Q: What does r2SCAN give for Ir2LaSbSn (P4/nmm, No. 129)?
A: The maximum ρλ over the transport axes is 36.9 ×10⁻¹⁶ Ω m².

Q: What does r2SCAN give for CGaOSc (R-3m, No. 166)?
A: The electron effective mass m* is 0.69 m_0.

Task: estimate the PET-OMAD-S (machine-learned potential) result for BaBiGePt2(100) (P21/m, No. 11) (film thickness 14.3 Å).
Answer: surface energy σ 0.55 J m-2

Q: What does r2SCAN give for In3RhSc3Si2 (P-62m, No. 189)?
A: The optical dielectric constant (real part, 633 nm) is 11 and the optical dielectric constant (imaginary part, 633 nm) is 19.

Q: What does r2SCAN give for Au2Ga9Y3 (Immm, No. 71)?
A: The imaginary part of the interband dielectric function at 3 eV is 19 and the imaginary part of the interband dielectric function at 5 eV is 7.4.

Q: What does r2SCAN+rVV10 give for AsBiCs4Na2 (P-6m2, No. 187)?
A: The As quadrupolar coupling constant CQ (absolute value) is 31.5 MHz and the frequency of the uppermost As NQR line is 15.7 MHz.

Q: What does r2SCAN give for MoPtGe (P21/m)?
A: The lowest optical phonon frequency at Γ (imaginary shown as negative) is 59.76 cm⁻¹.

Q: What does r2SCAN+D3(BJ) give for alpha-Bi2O5Se (uniaxial [001] strain of +1.6%)?
A: The energy relative to the unstrained structure is 1.129 meV atom⁻¹ and the stress along the uniaxial loading direction (positive for tension) is 1.433 GPa.

Q: What does r2SCAN give for Cu6MgSi2 (P4/mmm, No. 123)?
A: The elastic modulus c11 is 205 GPa, the elastic modulus c12 is 41.7 GPa, the elastic modulus c13 is 119 GPa, the elastic modulus c33 is 183 GPa, the elastic modulus c44 is 40.4 GPa and the elastic modulus c66 is 6.1 GPa.

Q: What does r2SCAN+U and HSE06 give for Ba2Ge2MnO7 (P-421m, No. 113)?
A: The maximum squared thickness-shear coupling factor is 0.3 %, the largest thin-film piezoelectric coefficient e31,f is 0.10 C/m2 and the max. energy harvesting FoM is 0.14 GPa.

Q: What does r2SCAN+rVV10 and r2SCAN give for CaMgPSbSr (Cmc21, No. 36)?
A: The ν of the strongest IR band is 312 cm⁻¹, the maximum IR mode intensity is 422 km/mol, the summed IR intensity ΣI_IR is 2017 km/mol and the highest LO frequency of the IR-active modes is 346 cm⁻¹.

Q: What does PBEsol+DMFT give for Ba2PdNiSb2 (P-6m2) (+2.4% biaxial strain in the (0001) plane)?
A: The maximum long-time d-shell magnetic moment in the paramagnetic phase is 0.780 Bohr magnetons and the maximum short-time (τ = 0) d-shell moment is 1.020 Bohr magnetons.

Q: What does r2SCAN with HSE06 band edges give for an interstitial H atom in AgCuIn2S4 (I-42m, No. 121)?
A: The (0/+) charge transition level above the VBM is 1.07 eV and the (0/+) charge transition level below the CBM is 0.01 eV.

Task: estimate the r2SCAN+rVV10 result for AgInTe3Ti (P21/m, No. 11).
Answer: titanium 3d band centre (filled states only, Fermi level at zero) -2.48 eV, number of electrons in occupied 5s states per Te atom 1.8, tellurium 5s band centre (filled states only, Fermi level at zero) -11.71 eV, number of electrons in occupied 5p states per Te atom 4.4 and tellurium 5p band centre (filled states only, Fermi level at zero) -3.21 eV

Task: estimate the r2SCAN+rVV10 result for A-type neodymia(01-12).
Answer: surface energy σ 1.27 J m-2

Q: What does r2SCAN give for the (010) surface of Sr2W2N5 (C2/m) (ending in Sr2W2N5 over Sr2W2N5)?
A: The surface energy σ is 1.23 J m-2.

Task: estimate the r2SCAN+rVV10 result for orthorhombic PdS2 (Pbca).
Answer: E_exf per unit area 26.3 meV/Å^2 and exfoliation energy per unit area without the van der Waals term 9.2 meV/Å^2

Q: What does r2SCAN give for Au2Ga (Cmc21, No. 36)?
A: The N(EF) is 0.16 per eV per atom.

Q: What does r2SCAN give for the 155Gd Mössbauer resonance in C3Gd2Re2 (C2/m, No. 12)?
A: The δ(Gd) relative to the SmPd3 source is 0.47 mm/s, the gadolinium nuclear quadrupole coupling e²Qq is -4.62 mm/s, the electric field gradient Vzz at Gd is -10.5 ×10²¹ V/m² and the asymmetry parameter η of the Gd EFG tensor is 0.22.

Task: estimate the r2SCAN result for MnO6RhSr (P312, No. 149) (600 K).
Answer: 50% quantile of the κL-weighted phonon frequency distribution 75 cm⁻¹ and 90% quantile of the κL-weighted phonon frequency distribution 293 cm⁻¹

Q: What does r2SCAN+DMFT at 600 K with a fixed double counting give for AlCMn2 (P63/mmc, No. 194)?
A: The spectral weight on magnetic ions normalised to the total at the poorer edge of the DMFT energy gap, assigned 0 if there is no gap or a broad band sets it is 0.00 %.

Task: estimate the r2SCAN result for CoFeS4 (P2/m, No. 10).
Answer: CIE 1976 lightness 69, colour parameter a* -1, CIE b* -3 and CIELAB chroma C* 3

Task: estimate the r2SCAN result for Be3Cd2STe4 (R3m, No. 160).
Answer: atomic volume 25.5 Å^3/atom

Task: estimate the r2SCAN+rVV10 result for C13H20BNO2 (P-1, No. 2).
Answer: electric field gradient Vzz at B -1.75 ×10²¹ V/m², asymmetry parameter η of the B EFG tensor 0.14, B quadrupolar coupling constant CQ (absolute value) 1.72 MHz, frequency of the uppermost B NQR line 0.861 MHz, electric field gradient Vzz at N -5.11 ×10²¹ V/m² and asymmetry parameter η of the N EFG tensor 0.53

Q: What does r2SCAN+U give for CsNp2O7 (Pm, No. 6)?
A: The NN Np–O separation is 1.80 angstrom and the NN Cs–O separation is 2.98 angstrom.

Task: estimate the r2SCAN result for Zn2PdO4 (Imma).
Answer: elastic modulus c44 74.1 GPa, elastic modulus c55 61.6 GPa and elastic modulus c66 39.9 GPa

Q: What does r2SCAN give for Al7Au3Gd (R-3c, No. 167)?
A: The d ln M/d ln V is 0.03 and the bulk modulus of elasticity is 112 GPa.

Task: estimate the r2SCAN result for BaZnIn (P63/mmc).
Answer: imaginary part of the interband dielectric function at 3 eV 12 and imaginary part of the interband dielectric function at 5 eV 3.9

Task: estimate the SCAN+rVV10 result for PbSSeSr (R3m, No. 160).
Answer: electron effective mass m* 0.25 m_0

Task: estimate the r2SCAN+rVV10 result for Ga2SeTe2 (Cc, No. 9).
Answer: formation energy per atom -0.46 eV per atom

Q: What does r2SCAN give for CuGaPdSr (R3m, No. 160)?
A: The electric field gradient Vzz at Ga is 11.8 ×10²¹ V/m², the asymmetry parameter η of the Ga EFG tensor is 0.00, the Ga quadrupolar coupling constant CQ (absolute value) is 48.7 MHz and the frequency of the uppermost Ga NQR line is 24.3 MHz.

Q: What does r2SCAN with spin–orbit coupling give for free carriers (electrons) in Al4O7Zn (C2/c, No. 15)?
A: The maximum power factor divided by relaxation time at 300 K is 2.7 ×10¹⁰ W/(m K² s), the maximum power factor divided by relaxation time at 600 K is 7.5 ×10¹⁰ W/(m K² s) and the maximum power factor divided by relaxation time at 900 K is 14 ×10¹⁰ W/(m K² s).